Simulation summary

At the PET-MAD-S 1.6 (machine-learned potential) level, In5GaAs6 (C222, No. 21) shows a cell volume V (24 atoms) of 658.2 Å³. According to PET-OMat-S+D3(BJ) (machine-learned potential), chalcopyrite CdSiSb2 has a unit cell volume (Z = 4) of 479.4 Å³. At the LAK level, K2PdCl4 (P4/mmm, No. 123) shows a volume of the unit cell (7 atoms) of 200.7 Å³. According to r²SCAN+rVV10, zircon-type HoVO4 has a volume of the unit cell (24 atoms) of 312.0 Å³. At the MACE-MPA-0+D3(BJ) (machine-learned potential) level, MgSnO2 (P4mm, No. 99) shows a cell volume of 68.53 Å³, a number of formula units Z of 1 and a volume per atom of 17.13 Å³. At the HSE06 level, Be2Ge2P3Sb (C2, No. 5) shows a volume of the conventional unit cell of 305.6 Å³ and a number of atoms in the cell of 16. According to LDA, Pd2Au2In3Sn (Amm2, No. 38) has a volume of the conventional unit cell (32 atoms) of 604.7 Å³ and a volume per atom of 18.90 Å³. According to rev-vdW-DF2, Sc2SeTe2 (R-3m, No. 166) has a cell volume V (hexagonal axes, Z = 3) of 403.9 Å³. At the r2SCAN level, CaPb3 (Pm-3m) shows a unit cell volume (4 atoms) of 118.6 Å³. According to r2SCAN, Na2NiS2 (Cmc21) has a volume of the conventional unit cell of 371.4 Å³ and a number of atoms in the cell of 20. According to rev-vdW-DF2, VMoC (P3m1, No. 156) has a unit cell volume (Z = 1) of 35.11 Å³ and a volume per atom of 11.70 Å³. At the r2SCAN level, K4Pd2GeSi9S24 (P4/n) shows a cell volume of 2165 Å³ and a number of atoms in the cell of 80.